First-principles data

| Compound | Symmetry | Theory | Result |
|---|---|---|---|
| Ni4Co | No. 87 | MEAM (force field) | unit cell volume (10 atoms) 109.8 Å³ |
| LaAuGe3 | No. 107 | DFT (r2SCAN) | volume of the unit cell (10 atoms) 213.0 Å³ |
| cubic double perovskite SFMO | - | DFT (PBE) | volume of the conventional unit cell (Z = 4) 504.4 Å³ |
| wurtzite cadmium selenide | - | DFT (PBE) | volume of the unit cell (Z = 2) 118.3 Å³ |
| RhCuAl4 | No. 166 | PET-MAD-S 1.6 (machine-learned potential) | unit cell volume (hexagonal axes, 18 atoms) 294.3 Å³; volume per atom 16.35 Å³ |
| Fe5Co4Mn | No. 123 | MACE-MPA-0 (machine-learned potential) | unit cell volume (10 atoms) 116.1 Å³ |
| titanite-type CaSi2O5 | No. 15 | vdW-DF3-opt2 | unit cell volume 323.8 Å³; number of atoms in the cell 32 |
| ZrTiSe3S3 | No. 6 | rVV10 | cell volume V (8 atoms) 175.2 Å³; volume per atom 21.90 Å³ |